formula  space group  functional  Raman scattering efficiency of the strongest peak above 50 cm⁻¹ [10⁻⁹ per cm and steradian]  total Raman dS/dΩ (non-LO modes with ω > 50 cm⁻¹) [10⁻⁹ per cm and steradian]  area of the most intense Raman band as a percentage of the total spectral area [%]  highest zone-centre vibrational wavenumber excluding the longitudinal-optical (LO) shift [cm⁻¹]
Mg5Fe3H20  I-4  r2SCAN  581.4  2695.2  22  2146